Computed values

Compound, Symmetry, Method, Result
lanthanum hafnium copper arsenide (LaHfCuAs₃), "P2₁/m, No. 11", r2SCAN, quadrupole coupling size (Hf) 385 MHz; highest NQR line (Hf) 82.4 MHz; field gradient Vzz (Cu) -2.12 ×10²¹ V/m²; field gradient's asymmetry (Cu) 0.88; quadrupole coupling size (Cu) 11.3 MHz; highest NQR line (Cu) 6.32 MHz
strontium thorium bromide (SrThBr₆), "Pmma, No. 51", r2SCAN+rVV10, quadrupole coupling size (Th) 1148 MHz; highest NQR line (Th) 323 MHz
intermetallic LaPd₆Al₁₂, "R3̄m, No. 166", r2SCAN, quadrupole coupling size (Pd) 29.9 MHz; highest NQR line (Pd) 8.10 MHz
K₈OI₃Br₃, "R3̄m, No. 166", r2SCAN+rVV10, quadrupole coupling size (I) 86.0 MHz; highest NQR line (I) 24.6 MHz; field gradient Vzz (Br) 2.23 ×10²¹ V/m²; field gradient's asymmetry (Br) 0.46; quadrupole coupling size (Br) 16.6 MHz; highest NQR line (Br) 8.60 MHz
LaCe2Cu2Al7, R-3m, r2SCAN, quadrupole coupling size (Cu) 4.70 MHz; highest NQR line (Cu) 2.35 MHz
RbKHI₃, "Cmcm, No. 63", r2SCAN+rVV10, quadrupole coupling size (K) 3.30 MHz; highest NQR line (K) 1.65 MHz; field gradient Vzz (H) 0.39 ×10²¹ V/m²; field gradient's asymmetry (H) 0.06; quadrupole coupling size (H) 0.027 MHz; highest NQR line (H) 0.020 MHz
C12H12MnN10O2, P21/c, r2SCAN+rVV10, quadrupole coupling size (O) 7.25 MHz; highest NQR line (O) 1.98 MHz
CsRb3In2I6, C2/m, r2SCAN+rVV10, quadrupole coupling size (In) 10.5 MHz; highest NQR line (In) 1.67 MHz
C₁₄H₁₀O₂N₂Cl₂, "P1̄, No. 2", r2SCAN+rVV10, quadrupole coupling size (N) 4.54 MHz; highest NQR line (N) 4.47 MHz; field gradient Vzz (Cl) 35.7 ×10²¹ V/m²; field gradient's asymmetry (Cl) 0.15; quadrupole coupling size (Cl) 70.6 MHz; highest NQR line (Cl) 35.4 MHz
Ba2Zn2P2O, C2/m, r2SCAN, quadrupole coupling size (Zn) 10.2 MHz; highest NQR line (Zn) 2.85 MHz; field gradient Vzz (P) -2.02 ×10²¹ V/m²; field gradient's asymmetry (P) 0.85; field gradient Vzz (O) 7.36 ×10²¹ V/m²; field gradient's asymmetry (O) 0.04
potassium copper nickel fluoride (K₃CuNi₂F₉), "C2/m, No. 12", r2SCAN+U, quadrupole coupling size (Ni) 4.92 MHz; highest NQR line (Ni) 2.46 MHz
niobium cobalt aluminum germanide (Nb₃CoAl₃Ge₂), "P6̄2m, No. 189", r2SCAN, quadrupole coupling size (Co) 29.7 MHz; highest NQR line (Co) 6.37 MHz; field gradient Vzz (Al) -1.79 ×10²¹ V/m²; field gradient's asymmetry (Al) 0.13; quadrupole coupling size (Al) 6.35 MHz; highest NQR line (Al) 1.90 MHz